According to r²SCAN, K3Tl(SeO4)2 (space group P-3m1) has an average Bader charge of K of 0.89 e, an average Bader charge of Tl of 0.85 e, an average Bader charge of Se of 2.93 e and an average Bader charge of O of -1.17 e. According to r²SCAN, the ErCu4Al8(100) surface (space group I4/mmm) (outermost layer half a layer of Al, subsurface Al and 4 Cu and, on the other side, outermost layer half a layer of Al, subsurface ErAl4) has a surface energy averaged over both terminations of 1.19 J/m2 and a mean tensile surface stress averaged over in-plane directions of 2.4 N/m. At the r²SCAN level, Ag2PtIn (space group P4/mmm) shows a 450 nm reflectance of 49 %, a 550 nm reflectance of 54 %, a 633 nm reflectance of 61 % and a 650 nm reflectance of 64 %. At the r²SCAN+rVV10 level, Nb3TeICl6 (space group P3m1) shows a minimum Nb–Cl interatomic distance of 2.41 angstrom, a minimum Nb–Te interatomic distance of 2.71 angstrom and a minimum Nb–I interatomic distance of 2.98 angstrom. At the HSE level, B3P (space group Pa-3) shows a calculated E_gap of 2.93 eV. According to r²SCAN, La3Rh4Bi2Sb2 (space group P-3m1) has a main component V_zz of the EFG tensor at Bi of -18.9 ×10²¹ V/m², a (V_xx − V_yy)/V_zz at the Bi site of 0.00, an absolute value of the nuclear quadrupole coupling constant of bismuth of 193 MHz, a Bi NQR frequency ν_NQR (highest line) of 32.2 MHz, a main component V_zz of the EFG tensor at Sb of 8.43 ×10²¹ V/m² and a (V_xx − V_yy)/V_zz at the Sb site of 0.00. At the r²SCAN+rVV10 level, InSn3Se4 (space group P4/mmm) shows an occupation n_4p per Se atom of 4.5 and an occupied Se 4p band center relative to the Fermi level of -3.58 eV. At the r²SCAN+rVV10 level, C13H15Cl4NO4 (space group P21) shows a m_e* (DOS) of 15 m_0, an effective density of states at the conduction band edge at room temperature of 1.4e+21 per cm³, an energy separation to the next conduction band of 0.00 eV, a hole effective mass m_h* of 31 m_0, a m*_DOS,h of 15 m_0 and an effective DOS N_v (T = 300 K) of 1.5e+21 per cm³. At the HSE06 + SOC level, holes in ThGa2 (space group I41/amd) shows a (PF/τ)_max (300 K, abs(S) ≥ 100 μV/K) of 40 ×10¹⁰ W/(m K² s) and a (PF/τ)_max (900 K, abs(S) ≥ 100 μV/K) of 100 ×10¹⁰ W/(m K² s). At the MACE-MPA-0 (machine-learned potential) level, ScTiCoZn (space group P4mm) shows a volume per atom of 15.6 Å3/atom. At the r²SCAN+SOC level, Zn3Hg3Se5Te (space group P3m1) (remark: doubtful: so small a gap may close between the k-points) shows a calculated E_gap of 0.03 eV. At the r²SCAN + SOC level, Fe2Si3 (space group Pbcn) shows a VB spin splitting of 0.00 meV, a spin-splitting coefficient α_VB of 0.00 eV Å, a conduction band spin-splitting energy of 0.00 meV and a conduction-band spin-splitting coefficient α of 0.00 eV Å.